Simulation summary

tetragonal CuAl₂(110) deposited on tetragonal Ba₂SnO₄(001) | r2SCAN+rVV10 | shortest distance across 1.84 Å | interface dipole 3.36 eV
Ti₂MoCo₆Ni₃ in #160 | r²SCAN | nearest neighbours (Co–Co) 2.42 Å | nearest neighbours (Mo–Co) 2.46 Å | nearest neighbours (Ti–Co) 2.48 Å | nearest neighbours (Co–Ni) 2.50 Å | nearest neighbours (Ti–Ni) 2.53 Å
CaCuN in P42/mmc, La on Ca's site, in the growth that favours it most | r2SCAN with HSE06 band edges (remark: further charges may be stable) | formation energy with Fermi level at valence band top (charge +1) -0.49 eV | formation energy with Fermi level at valence band top (charge 0) 0.88 eV
La₃RuI₃ in #11, electrons in the conduction band | HSE06 + SOC | Seebeck coefficient at 300 K (doping 1e+18 per cm³) 21 μV/K | Seebeck coefficient at 300 K (doping 1e+19 per cm³) -176 μV/K | Seebeck coefficient at 300 K (doping 1e+20 per cm³) -192 μV/K | Seebeck coefficient at 300 K (doping 1e+21 per cm³) -40 μV/K
LaI3 in Cmcm, sheet, 2 layers | r2SCAN+D3(BJ) | cleavage energy 0.24 J/m2
LiYbW2O8 in P2/c | HSEsol | calculated band gap 4.57 eV
Ca₂SnO₄ in #55, interstitial O (Oᵢ) | HSE06 | transition level above valence band (+2/+1) 0.63 eV | transition level below conduction band (+2/+1) 3.90 eV | transition level above valence band (+1/0) 1.01 eV | transition level below conduction band (+1/0) 3.53 eV | transition level above valence band (0/-2) 2.98 eV | transition level below conduction band (0/-2) 1.55 eV
YPa₄S₅ in #87 | HSE06 | sizes of the largest moments within atomic spheres (Pa) 0.83 μB
La₆Ir₃Cu in #11 | r²SCAN | field gradient Vzz (Cu) -2.30 ×10²¹ V/m² | field gradient's asymmetry (Cu) 0.51 | quadrupole coupling size (Cu) 12.2 MHz | highest NQR line (Cu) 6.38 MHz
Cu₂O in #224, Mg substituting for Cu (Mg_Cu) | HSE06 (remark: the host may rearrange around Mg_Cu(-1)) | transition level above valence band (0/-1) 1.83 eV | transition level below conduction band (0/-1) 0.20 eV
Zn₄As₂Se in #63, Ge substituting for As (Ge_As) (6-fold site), sublattice concentration 1/8 | r2SCAN+rVV10+SOC | calculated widest gap near the Fermi level 0.408 eV | calculated gap between filled and empty levels 0.000 eV
Nd₂Ni₅B₄ in #12 | r²SCAN | plasma frequency 3.04 eV | rms Fermi velocity 3.07 ×10⁵ m/s | resistivity times mean free path 17.8 ×10⁻¹⁶ Ω m² | lowest plasma frequency 2.27 eV | highest plasma frequency 3.66 eV | resistivity times mean free path along best axis 13.3 ×10⁻¹⁶ Ω m²